DFT results

CH6N6O5 (space group P-1) | r²SCAN+rVV10 | number of electrons in occupied 2p states per N atom 3.0 | mean energy of the filled nitrogen 2p states measured from the valence band edge -5.83 eV
LaMgZn2Al intermetallic (space group I-4m2) | r²SCAN | number of electrons in occupied 3p states per Al atom 3.1 | centre of gravity of the occupied Al 3p states with respect to the Fermi energy -2.17 eV